DFT (r2SCAN) predicts that Na2CdZrS4 (P2/m) has a calculated bandgap energy of 1.1 eV.
PET-OMat-S (machine-learned potential) gives HfNb2Ru3 (P4/mmm) a wavenumber of the lowest-lying optical phonon at the Brillouin zone centre (negative if imaginary) of 77.49 cm-1.
DFT (r2SCAN) predicts that Zr6ON (P-31c) has a bare conduction-electron plasma energy Ep of 2.05 eV, a smallest principal Drude plasma energy ħω_p of 1.81 eV, a lowest-energy plasmon of 14.08 eV, an αs (opaque sample) of 45 %, a luminous transmittance of a 10 nm thick film of 23 % and a spectral width of the hyperbolic regime of 0.00 eV.
DFT (r2SCAN) gives WGe2 (tungsten digermanide) (I4/mmm) a W-projected ⟨ωph⟩ of 140 cm-1 and a Ge-projected ⟨ωph⟩ of 192 cm-1.
DFT (r2SCAN) predicts that Ag6InBi (P-6m2) has an absorptive part of the interband relative permittivity at 0.5 eV of 87, an absorptive part of the interband relative permittivity at 0.75 eV of 68, an absorptive part of the interband relative permittivity at 1 eV of 64, an absorptive part of the interband relative permittivity at 1.25 eV of 40, an absorptive part of the interband relative permittivity at 1.5 eV of 28 and an absorptive part of the interband relative permittivity at 2 eV of 13.
r2SCAN+rVV10 predicts that NaSrInBr4 (Imma) has a cell volume per atom of 35 A^3/atom.
DFT (r2SCAN) predicts that Ba2CaPaO6 (P21/c) has a formation energy per atom of -3.2 eV/atom.
DFT (r2SCAN) gives WAl (Fd-3m) a DOS at EF of 0.18 per eV per atom.
DFT-PBEsol gives NaAuC2 (C2/m) a cell volume per atom of 18 A^3/atom.
DFT (r2SCAN) predicts that PdRuMoO6 (P-1) (remark: the magnetic order is undecided) has a net magnetization of 0.2 μB/atom.
DFT (r2SCAN) predicts that Hf2ZrC3 (P-3m1) has a vibrational Helmholtz free energy at 50 K of 68 meV per atom, a vibrational Helmholtz free energy at 100 K of 67 meV per atom, a vibrational Helmholtz free energy at 200 K of 58 meV per atom, a vibrational Helmholtz free energy at 298 K of 42 meV per atom, a vibrational Helmholtz free energy at 600 K of -42 meV per atom and a vibrational Helmholtz free energy at 1000 K of -209 meV per atom.
DFT (r2SCAN) predicts that MoFeNiPt (I-4m2) has an ε1 at 633 nm of 0.54 and an imaginary permittivity ε″ at 633 nm of 33.